- Ba6NiHf5O18 in R-3m: r2SCAN+rVV10 volume 15 Å³ per atom